Simulation summary

BeHfTe (P4/nmm, tetragonal) by r²SCAN → magnetic moment per atom 0.00 Bohr magnetons per atom
ScFe6Sn6 (P6/mmm, hexagonal) by r²SCAN → magnetic moment per atom 0.00 Bohr magnetons per atom
C12H12Eu2O16 (P-1, triclinic) by r²SCAN+rVV10 → magnetic moment per atom 0.14 Bohr magnetons per atom
V2MnRu3 (P4/mmm, tetragonal) by r²SCAN → magnetic moment per atom 0.00 Bohr magnetons per atom
Ba2Sn (Pnma, orthorhombic) by vdW-DF3-opt2 → magnetic moment per atom 0.00 Bohr magnetons per atom
Cu3Cr4Se8 (Imm2) by r²SCAN → magnetic moment per atom 0.74 Bohr magnetons per atom
Y3Zn3Ge (Imm2, orthorhombic) by r²SCAN → magnetic moment per atom 0.00 Bohr magnetons per atom
Ce3Mn2N6 (I4/mmm) by r²SCAN → magnetic moment per atom 0.00 Bohr magnetons per atom